* VFe₂Pd₅ (space group No. 55): r²SCAN electrons per atom (filled shells, V 3d) 3.8, band centre from the Fermi level (filled shells, V 3d) -1.99 eV, electrons per atom (filled shells, Fe 3d) 6.4, band centre from the Fermi level (filled shells, Fe 3d) -3.79 eV, electrons per atom (filled shells, Pd 4d) 9.3, band centre from the Fermi level (filled shells, Pd 4d) -3.36 eV
* YMn₆Ge₆ (space group No. 71): r²SCAN electrons per atom (filled shells, Y 4d) 2.4, band centre from the Fermi level (filled shells, Y 4d) -3.23 eV, electrons per atom (filled shells, Mn 3d) 5.9, band centre from the Fermi level (filled shells, Mn 3d) -2.13 eV, electrons per atom (filled shells, Ge 4s) 1.4, band centre from the Fermi level (filled shells, Ge 4s) -9.02 eV
* Mg₅Ga₅Sn (space group No. 187): r²SCAN electrons per atom (filled shells, Ga 4s) 1.2, band centre from the Fermi level (filled shells, Ga 4s) -6.27 eV, electrons per atom (filled shells, Ga 4p) 2.6, band centre from the Fermi level (filled shells, Ga 4p) -3.84 eV, electrons per atom (filled shells, Sn 5s) 1.8, band centre from the Fermi level (filled shells, Sn 5s) -7.24 eV
* Tl₃ScSb₂S₆ (space group No. 12): r2SCAN+rVV10 electrons per atom (filled shells, Sb 5p) 2.2, electrons per atom (filled shells, S 3p) 4.7, band centre from the valence band top (filled shells, S 3p) -2.79 eV